Computed values

orthorhombic SiTe (space group Cmc21) was studied in HSE06+D3, where its calculated min. direct gap equals 1.26 eV, its calculated E_gap with SO coupling equals 1.03 eV, its ρ equals 4.89 g/cc and its energy above the lowest-energy combination of other phases equals 40 meV per atom. Experimentally, SiTe (amorphous) has an optical gap of 1.24 eV (mobility edge to mobility edge transition, pump-probe reflectivity).
rhombohedral AgCdTeBr (space group R3m) was studied in hybrid DFT (HSE06), where its calculated min. direct gap equals 1.72 eV, its calculated E_gap with SO coupling equals 1.43 eV and its calculated minimum vertical band gap in the presence of SOC equals 1.43 eV.
orthorhombic AgInGeS3 (space group Cmcm) was studied in DFT (r2SCAN), where its calculated min. direct gap equals 1.32 eV.
Within r²SCAN+U, orthorhombic LiFe2O2(BO3) (space group Pbam) is found to have a calculated min. direct gap of 1.37 eV.
triclinic CdSn2F9 (space group P-1) was studied in HSEsol, where its calculated min. direct gap equals 4.04 eV, its calculated E_gap with SO coupling equals 4.02 eV, its ρ equals 4.25 g/cc and its energy above the lowest-energy combination of other phases equals 5 meV per atom.
Within hybrid DFT (HSE06), monoclinic Tl3BiSc2S6 (space group C2/m) is found to have a calculated min. direct gap of 2.18 eV, a calculated E_gap with SO coupling of 0.98 eV and a calculated minimum vertical band gap in the presence of SOC of 1.88 eV.
Within r²SCAN+rVV10, SrB2O3(OH)2 (space group P21) (no spin) is found to have a calculated min. direct gap of 6.42 eV.
Within GW (G₀W₀@r²SCAN), YSiF7 (space group P21) is found to have a calculated min. direct gap of 12.88 eV, a Z(VBM) of 0.81, a quasi-particle pole strength at the conduction band bottom of 0.88, a calculated E_gap with SO coupling of 12.81 eV and a calculated minimum vertical band gap in the presence of SOC of 12.87 eV.